## Ba2AuN (space group R-3m, rhombohedral), hole carriers
r²SCAN with spin–orbit coupling results
remark: The undoped crystal's own electrons and holes change the coefficient by 10 μV/K or more up to 10¹⁸ per cm³ at 600 K and up to 10¹⁹ at 900 K, and the second set's often at heavier doping and lower temperature too. Those values, of which some even have their sign reversed, hang on the gap, and on giving electrons and holes the same relaxation time. r2SCAN usually makes a gap too narrow. HSE06 gives these bands a gap of 0.93 eV
highest power factor normalised by the relaxation time at 300 K: 46 ×10¹⁰ W/(m K² s)
highest power factor normalised by the relaxation time at 600 K: 75 ×10¹⁰ W/(m K² s)
highest power factor normalised by the relaxation time at 900 K: 86 ×10¹⁰ W/(m K² s)

## scandium(III) sulfate (space group R-3c, rhombohedral), hole carriers
HSE06 with spin–orbit coupling results
highest power factor normalised by the relaxation time at 300 K: 4.7 ×10¹⁰ W/(m K² s)
highest power factor normalised by the relaxation time at 600 K: 7.4 ×10¹⁰ W/(m K² s)
highest power factor normalised by the relaxation time at 900 K: 8.7 ×10¹⁰ W/(m K² s)

## Ag2CdZn3Ga2S8 (space group P1, triclinic), hole carriers
r²SCAN with spin–orbit coupling results
largest ratio of power factor to scattering time at 300 K with a thermopower of at least 100 μV/K in magnitude: 9.5 ×10¹⁰ W/(m K² s)

## rubidium-intercalated graphite (RbC8), electron carriers
r²SCAN with spin–orbit coupling results
remark: The undoped crystal's own electrons and holes change the coefficient by 10 μV/K or more up to 10²⁰ per cm³ at 300 K, up to 10²⁰ at 600 K and up to 10²¹ at 900 K, and the second set's often at heavier doping and lower temperature too. Those values hang on the overlap, and on giving electrons and holes the same relaxation time. r2SCAN can close a real gap. HSE06 gives these bands no gap
highest power factor normalised by the relaxation time at 600 K: 5.9 ×10¹⁰ W/(m K² s)
highest power factor normalised by the relaxation time at 900 K: 13 ×10¹⁰ W/(m K² s)

## K2NaInAs2 (space group Ibam, orthorhombic), electron carriers
HSE06 with spin–orbit coupling results
largest ratio of power factor to scattering time at 600 K with a thermopower of at least 100 μV/K in magnitude: 4.2 ×10¹⁰ W/(m K² s)

## K4Na2TeO6 (space group P21/c, monoclinic), electron carriers
HSE06 with spin–orbit coupling results
highest power factor normalised by the relaxation time at 300 K: 2.8 ×10¹⁰ W/(m K² s)
highest power factor normalised by the relaxation time at 600 K: 7.6 ×10¹⁰ W/(m K² s)
highest power factor normalised by the relaxation time at 900 K: 14 ×10¹⁰ W/(m K² s)

## CaTi(BO3)2 (space group R-3), holes
HSE06 with spin–orbit coupling results
highest power factor normalised by the relaxation time at 300 K: 23 ×10¹⁰ W/(m K² s)
highest power factor normalised by the relaxation time at 600 K: 35 ×10¹⁰ W/(m K² s)
highest power factor normalised by the relaxation time at 900 K: 35 ×10¹⁰ W/(m K² s)

## CuZn2AlS4 (space group I-42m, tetragonal), hole carriers
HSE06 with spin–orbit coupling results
highest power factor normalised by the relaxation time at 300 K: 18 ×10¹⁰ W/(m K² s)
highest power factor normalised by the relaxation time at 600 K: 46 ×10¹⁰ W/(m K² s)
highest power factor normalised by the relaxation time at 900 K: 63 ×10¹⁰ W/(m K² s)

## orthorhombic lead monoxide, hole carriers
r²SCAN with spin–orbit coupling results
highest power factor normalised by the relaxation time at 300 K: 21 ×10¹⁰ W/(m K² s)
highest power factor normalised by the relaxation time at 600 K: 41 ×10¹⁰ W/(m K² s)
highest power factor normalised by the relaxation time at 900 K: 54 ×10¹⁰ W/(m K² s)

## germanium monosulfide (space group P21/m, monoclinic), hole carriers
r²SCAN with spin–orbit coupling results
remark: The undoped crystal's own electrons and holes change the coefficient by 10 μV/K or more up to 10¹⁹ per cm³ at 600 K and up to 10¹⁹ at 900 K, and the second set's often at heavier doping and lower temperature too. Those values hang on the gap, and on giving electrons and holes the same relaxation time. r2SCAN usually makes a gap too narrow. HSE06 gives these bands a gap of 0.47 eV
largest ratio of power factor to scattering time at 300 K with a thermopower of at least 100 μV/K in magnitude: 4.5 ×10¹⁰ W/(m K² s)

## MgBe2S3 (space group Cc, monoclinic), electron carriers
HSE06 with spin–orbit coupling results
highest power factor normalised by the relaxation time at 300 K: 5.8 ×10¹⁰ W/(m K² s)
highest power factor normalised by the relaxation time at 600 K: 20 ×10¹⁰ W/(m K² s)
highest power factor normalised by the relaxation time at 900 K: 37 ×10¹⁰ W/(m K² s)

## CsLaCdTe3 (space group Cmcm), holes
HSE06 with spin–orbit coupling results
highest power factor normalised by the relaxation time at 300 K: 5.6 ×10¹⁰ W/(m K² s)
highest power factor normalised by the relaxation time at 600 K: 14 ×10¹⁰ W/(m K² s)
highest power factor normalised by the relaxation time at 900 K: 21 ×10¹⁰ W/(m K² s)

## YMoN3 (space group C2/c), electrons
HSE06 with spin–orbit coupling results
highest power factor normalised by the relaxation time at 300 K: 15 ×10¹⁰ W/(m K² s)
highest power factor normalised by the relaxation time at 600 K: 25 ×10¹⁰ W/(m K² s)
highest power factor normalised by the relaxation time at 900 K: 30 ×10¹⁰ W/(m K² s)

## LiAl(PO4)(OH) (space group P-1, triclinic), electron carriers
r²SCAN with spin–orbit coupling results
highest power factor normalised by the relaxation time at 300 K: 3.0 ×10¹⁰ W/(m K² s)
highest power factor normalised by the relaxation time at 600 K: 8.3 ×10¹⁰ W/(m K² s)
highest power factor normalised by the relaxation time at 900 K: 15 ×10¹⁰ W/(m K² s)

## TeSeO (space group P21/m, monoclinic), hole carriers
HSE06 with spin–orbit coupling results
highest power factor normalised by the relaxation time at 300 K: 6.4 ×10¹⁰ W/(m K² s)
highest power factor normalised by the relaxation time at 600 K: 18 ×10¹⁰ W/(m K² s)
highest power factor normalised by the relaxation time at 900 K: 39 ×10¹⁰ W/(m K² s)

## ScGaAl2O6 (space group C2/c, monoclinic), hole carriers
r²SCAN with spin–orbit coupling results
highest power factor normalised by the relaxation time at 300 K: 16 ×10¹⁰ W/(m K² s)
highest power factor normalised by the relaxation time at 600 K: 30 ×10¹⁰ W/(m K² s)
highest power factor normalised by the relaxation time at 900 K: 32 ×10¹⁰ W/(m K² s)

## LaInTeO6 (space group P-31c), electrons
HSE06 with spin–orbit coupling results
highest power factor normalised by the relaxation time at 300 K: 2.7 ×10¹⁰ W/(m K² s)
highest power factor normalised by the relaxation time at 600 K: 7.8 ×10¹⁰ W/(m K² s)
highest power factor normalised by the relaxation time at 900 K: 14 ×10¹⁰ W/(m K² s)

## rhombohedral lanthanum gallate, hole carriers
r²SCAN with spin–orbit coupling results
highest power factor normalised by the relaxation time at 300 K: 48 ×10¹⁰ W/(m K² s)
highest power factor normalised by the relaxation time at 600 K: 77 ×10¹⁰ W/(m K² s)
highest power factor normalised by the relaxation time at 900 K: 90 ×10¹⁰ W/(m K² s)

## InS (space group Pnnm), holes
HSE06 with spin–orbit coupling results
highest power factor normalised by the relaxation time at 300 K: 6.9 ×10¹⁰ W/(m K² s)
highest power factor normalised by the relaxation time at 600 K: 19 ×10¹⁰ W/(m K² s)
highest power factor normalised by the relaxation time at 900 K: 33 ×10¹⁰ W/(m K² s)

## MgCd3Te4 (space group P-43m, cubic), hole carriers
HSE06 with spin–orbit coupling results
highest power factor normalised by the relaxation time at 300 K: 6.4 ×10¹⁰ W/(m K² s)
highest power factor normalised by the relaxation time at 600 K: 18 ×10¹⁰ W/(m K² s)
highest power factor normalised by the relaxation time at 900 K: 34 ×10¹⁰ W/(m K² s)

## Ba3YScS6 (space group R-3c), holes
HSE06 with spin–orbit coupling results
highest power factor normalised by the relaxation time at 300 K: 12 ×10¹⁰ W/(m K² s)
highest power factor normalised by the relaxation time at 600 K: 23 ×10¹⁰ W/(m K² s)
highest power factor normalised by the relaxation time at 900 K: 30 ×10¹⁰ W/(m K² s)

## Na5ReO6 (space group C2/m, monoclinic), electron carriers
r²SCAN with spin–orbit coupling results
highest power factor normalised by the relaxation time at 300 K: 12 ×10¹⁰ W/(m K² s)
highest power factor normalised by the relaxation time at 600 K: 17 ×10¹⁰ W/(m K² s)
highest power factor normalised by the relaxation time at 900 K: 15 ×10¹⁰ W/(m K² s)

## silver isocyanate (space group P21/m, monoclinic), electron carriers
HSE06 with spin–orbit coupling results
highest power factor normalised by the relaxation time at 300 K: 10 ×10¹⁰ W/(m K² s)
highest power factor normalised by the relaxation time at 600 K: 31 ×10¹⁰ W/(m K² s)
highest power factor normalised by the relaxation time at 900 K: 55 ×10¹⁰ W/(m K² s)

## Sb2Te2S (space group R-3m, rhombohedral), hole carriers
HSE06 with spin–orbit coupling results
highest power factor normalised by the relaxation time at 300 K: 18 ×10¹⁰ W/(m K² s)
highest power factor normalised by the relaxation time at 600 K: 49 ×10¹⁰ W/(m K² s)
highest power factor normalised by the relaxation time at 900 K: 80 ×10¹⁰ W/(m K² s)

## LuBi3O6 (space group R-3, rhombohedral), electron carriers
HSE06 with spin–orbit coupling results
highest power factor normalised by the relaxation time at 300 K: 9.2 ×10¹⁰ W/(m K² s)
highest power factor normalised by the relaxation time at 600 K: 15 ×10¹⁰ W/(m K² s)
highest power factor normalised by the relaxation time at 900 K: 18 ×10¹⁰ W/(m K² s)

## C6H4Ag2N4 (space group P21/c, monoclinic), hole carriers
r²SCAN with spin–orbit coupling results
highest power factor normalised by the relaxation time at 300 K: 7.1 ×10¹⁰ W/(m K² s)
highest power factor normalised by the relaxation time at 600 K: 16 ×10¹⁰ W/(m K² s)
highest power factor normalised by the relaxation time at 900 K: 22 ×10¹⁰ W/(m K² s)

## rhombohedral barium titanium oxide (space group R3m, rhombohedral), electron carriers
HSE06 with spin–orbit coupling results
highest power factor normalised by the relaxation time at 300 K: 19 ×10¹⁰ W/(m K² s)
highest power factor normalised by the relaxation time at 600 K: 57 ×10¹⁰ W/(m K² s)
highest power factor normalised by the relaxation time at 900 K: 90 ×10¹⁰ W/(m K² s)

## ZnBeS2 (space group Cm), holes
r²SCAN with spin–orbit coupling results
largest ratio of power factor to scattering time at 300 K with a thermopower of at least 100 μV/K in magnitude: 6.2 ×10¹⁰ W/(m K² s)

## tetragonal SrC2 (space group I4/mmm), electrons
HSE06 with spin–orbit coupling results
highest power factor normalised by the relaxation time at 300 K: 7.2 ×10¹⁰ W/(m K² s)
highest power factor normalised by the relaxation time at 600 K: 20 ×10¹⁰ W/(m K² s)
highest power factor normalised by the relaxation time at 900 K: 37 ×10¹⁰ W/(m K² s)

## Ga4AsP3 (space group P-43m), holes
HSE06 with spin–orbit coupling results
highest power factor normalised by the relaxation time at 300 K: 11 ×10¹⁰ W/(m K² s)
highest power factor normalised by the relaxation time at 600 K: 38 ×10¹⁰ W/(m K² s)
highest power factor normalised by the relaxation time at 900 K: 73 ×10¹⁰ W/(m K² s)

## Ba4Bi2O (space group P21/m, monoclinic), hole carriers
HSE06 with spin–orbit coupling results
highest power factor normalised by the relaxation time at 300 K: 3.4 ×10¹⁰ W/(m K² s)
highest power factor normalised by the relaxation time at 600 K: 8.9 ×10¹⁰ W/(m K² s)
highest power factor normalised by the relaxation time at 900 K: 13 ×10¹⁰ W/(m K² s)

## silver selenite (space group P21/c, monoclinic), hole carriers
r²SCAN with spin–orbit coupling results
highest power factor normalised by the relaxation time at 300 K: 14 ×10¹⁰ W/(m K² s)
highest power factor normalised by the relaxation time at 600 K: 24 ×10¹⁰ W/(m K² s)
highest power factor normalised by the relaxation time at 900 K: 29 ×10¹⁰ W/(m K² s)